{"compound": "SrCaMg2Ag4", "space_group": "R-3m", "method": "r²SCAN", "CIELAB lightness L*": 89, "a* coordinate in CIELAB color space": 0.00, "b*": 2, "metric chroma C*ab": 2}
{"compound": "Mg4ZrAu5", "space_group": "P4/mmm", "method": "r²SCAN", "CIELAB lightness L*": 90, "a* coordinate in CIELAB color space": 0.00, "b*": 5, "metric chroma C*ab": 5}
{"compound": "SrIr2In2", "space_group": "P2_1/m", "method": "r²SCAN", "CIELAB lightness L*": 81, "a* coordinate in CIELAB color space": 1, "b*": 5, "metric chroma C*ab": 5}
{"compound": "Ca3Mg2Pd4", "space_group": "C2/m", "method": "r²SCAN", "CIELAB lightness L*": 79, "a* coordinate in CIELAB color space": 4, "b*": 10, "metric chroma C*ab": 11}
{"compound": "TaV4Ru5", "space_group": "P4/mmm", "method": "r²SCAN", "CIELAB lightness L*": 82, "a* coordinate in CIELAB color space": 0.00, "b*": -3, "metric chroma C*ab": 3}
{"compound": "Y2ScIn2", "space_group": "P4/mbm", "method": "r²SCAN", "CIELAB lightness L*": 71, "a* coordinate in CIELAB color space": 2, "b*": 3, "metric chroma C*ab": 4}
{"compound": "SrPdIn4", "space_group": "Cmcm", "method": "r²SCAN", "CIELAB lightness L*": 87, "a* coordinate in CIELAB color space": 1, "b*": 4, "metric chroma C*ab": 4}
{"compound": "Sc2Rh3Pt3", "space_group": "Pmmm", "method": "r²SCAN", "CIELAB lightness L*": 76, "a* coordinate in CIELAB color space": 10, "b*": -6, "metric chroma C*ab": 11}
{"compound": "SrAu6Bi2", "space_group": "Immm", "method": "r²SCAN", "CIELAB lightness L*": 81, "a* coordinate in CIELAB color space": -1, "b*": 0.00, "metric chroma C*ab": 1}
{"compound": "Ti3Ni4P4", "space_group": "Pm", "method": "r²SCAN", "CIELAB lightness L*": 76, "a* coordinate in CIELAB color space": 1, "b*": 1, "metric chroma C*ab": 1}
{"compound": "LaAu2Bi", "space_group": "P6_3/mmc", "method": "r²SCAN+rVV10", "CIELAB lightness L*": 75, "a* coordinate in CIELAB color space": 6, "b*": -1, "metric chroma C*ab": 6}
{"compound": "Sr4Mg3", "space_group": "I4/mmm", "method": "r²SCAN", "CIELAB lightness L*": 86, "a* coordinate in CIELAB color space": -1, "b*": 6, "metric chroma C*ab": 6}